First-principles data

At the r2SCAN+U+rVV10 level, AgNi2CoO6 in C2/m shows a formation energy of -0.8 eV per atom.
At the r²SCAN level, hexagonal Al4 Sn2 Y3 in P6̄2m shows a formation energy of -0.5 eV per atom.
At the r2SCAN+rVV10 level, SbSe in Imm2 shows a formation energy of -0.1 eV per atom.
According to r2SCAN+rVV10, monoclinic Cl6 Rb3 Sn1 in P2₁/c has a formation energy of -1.9 eV per atom.
At the r²SCAN level, monoclinic C4 O3 Y8 in C2/m shows a formation energy of -1.6 eV per atom.
At the GGA-PBEsol level, Ag2B in P63/mmc shows a formation energy of 0.7 eV per atom.
At the r²SCAN level, orthorhombic Ag10 Ca1 Zn2 in Fmmm shows a formation energy of -0.1 eV per atom.
At the r²SCAN level, orthorhombic indium oxyfluoride in Fddd shows a formation energy of -2.3 eV per atom.
According to r²SCAN, tetragonal Cu1 Mo1 Pd2 in I4/mmm has a formation energy of 0.1 eV per atom.
At the PET-OMAD-S (machine-learned potential) level, tetragonal Ba1 Bi4 Cs4 Sr3 in I4̄2m shows a formation energy of -0.7 eV per atom.
According to GGA-PBEsol, tetragonal Bi1 Ca1 Cu1 in P4/nmm has a formation energy of -0.5 eV per atom.
According to r²SCAN, rhombohedral Pt3 Te8 in R3̄ has a formation energy of -0.3 eV per atom.
At the r²SCAN level, tetragonal Al1 Au5 Mg1 in P4/mmm shows a formation energy of -0.3 eV per atom.
At the PET-OMat-S (machine-learned potential) level, monoclinic Mn1 Rh1 Se4 in P2/m (remark: doubtful: it includes the strain energy of another functional's geometry) shows a formation energy of -0.4 eV per atom.
At the DFT-LDA level, orthorhombic Cd4 Mg1 S4 Se1 in Imm2 (remark: doubtful: it includes the strain energy of another functional's geometry) shows a formation energy of -0.8 eV per atom.
At the r²SCAN level, tetragonal Cu2 Hf1 Sn4 Zr1 in P4mm shows a formation energy of -0.3 eV per atom.
According to rVV10, CrC6O6 in Pnma has a formation energy of -0.8 eV per atom.
According to r²SCAN, tetragonal Ca1 Mg4 Si3 in P4/mmm has a formation energy of -0.3 eV per atom.
At the r²SCAN level, tetragonal Cu5 Sc4 Y1 in P4/mmm shows a formation energy of -0.3 eV per atom.
According to r²SCAN, orthorhombic P1 S2 Th3 in Immm has a formation energy of -2.0 eV per atom.
According to r2SCAN+rVV10, monoclinic Cl5 Cs2 In3 in C2/m has a formation energy of -1.5 eV per atom.
At the r²SCAN level, double perovskite Ba₂YBiO₆ shows a formation energy of -2.7 eV per atom.
According to GGA-PBE, chalcopyrite copper aluminum ditelluride has a formation energy of -0.3 eV per atom.
Experimentally, Ag2 Ge1 S3 (Cmc21) has a formation enthalpy of -198 kJ/mol, or -0.342 eV/atom (298 K, EMF). According to B3LYP, orthorhombic Ag2 Ge1 S3 in Cmc2₁ has a formation energy of -0.3 eV per atom.